* VWRhPt (Pmmm): r2SCAN states at the Fermi level 0.50 per eV per atom
* La4N3 (R-3m, no. 166): r2SCAN+rVV10 shear modulus 24.3 GPa, Young's modulus 65.5 GPa, Poisson ratio 0.35, density 6.52 g/cm³, hydrostatic bulk modulus 72.1 GPa, universal anisotropy index 4.3
* La2Fe2C3 (C2/m): r2SCAN largest spin moment within a sphere 1.72 μB
* potassium calcium fluoride (Pm-3m, no. 221): r2SCAN formation energy -3.69 eV/atom
* KNa2BN2 (I4/mmm, no. 139): HSE06+BSE binding energy of the lowest direct exciton 0.898 eV
* MgBeSi2P4 (I-4, no. 82), vacancy on the Mg sublattice (V_{Mg}): HSE06 (remark: further charges may be stable) transition level above valence band (0/-1) 0.77 eV, transition level below conduction band (0/-1) 1.21 eV, transition level above valence band (-1/-2) 1.21 eV, transition level below conduction band (-1/-2) 0.77 eV
* Ca4Cu2Au5 (P2/m, no. 10): r2SCAN interband ε2 (3 eV) 6.3, interband ε2 (5 eV) 4.8
* gallium(III) telluride (I4_1md, no. 109), -0.75% biaxial strain parallel to (001): optPBE-vdW volume 36.2 Å³/atom
* Zn2PbO4 (Fd-3m), on the lattice of Ni2PbO4: HSE06 lowest optical phonon at the zone centre (negative if imaginary) 102.9 cm⁻¹
* RbNa2BO3 (Pmmn, no. 59), Ba replacing Rb (Ba_{Rb}), Δμ at the growth limit of lowest defect ΔHf: r2SCAN with HSE06 band edges (remark: further charges may be stable) formation energy with Fermi level at valence band top (charge +1) -2.36 eV
* Ga3AlNAs3 (Amm2, no. 38): r2SCAN density of states within about 0.2 eV of the Fermi level 0.083 states/eV per atom
* Sr2Ni3Si2 (Pmma, no. 51): r2SCAN interband ε2 (3 eV) 7.1, interband ε2 (5 eV) 5.4
* As–Se–S glass (8 at.% As, 87 at.% Se and 5 at.% S): r2SCAN+rVV10 (remark: a learned potential made the glass) density 4.13 g/cm³
* Cs2MgBr4 (I4/mmm, no. 139): r2SCAN+rVV10 bulk modulus 20 GPa
* L12 HfIr3(111)/hexagonal InGaO3(0001) stack: r2SCAN+rVV10 shortest distance across 2.07 Å, interface dipole -0.62 eV
* Ge2Bi2S2Te3 (R3m, no. 160), -0.8% biaxial strain parallel to (0001): r2SCAN+rVV10 lattice constant a 4.097 Å, lattice constant c 52.18 Å, density 6.635 g/cm³, mean distance to the nearest neighbour 2.821 Å, shortest distance from S to its first shell of neighbours 2.558 Å, longest distance from S to its first shell of neighbours 2.721 Å